Formula & Symmetry & Method & avg. m$_{h}$* [m_e] \\
\hline
ordered In$_{0.75}$Al$_{1.25}$O$_{3}$ & Ia-3d & r2SCAN, averaged at 300 K, over all directions & 14.11 \\
Li$_{2}$SiS$_{3}$ & Cmc2$_{1}$ & r2SCAN, averaged at 300 K, over all directions & 1.45 \\